First-principles data

[r2SCAN meta-GGA] Be2Si8C9 [P-4m2]: depth of absorption at 30.4 nm by TDDFT = 50.8 nm, depth of absorption at 58.4 nm by TDDFT = 9.8 nm, reflectance at 30.4 nm by TDDFT = 0.85 %, reflectance at 58.4 nm by TDDFT = 44.2 %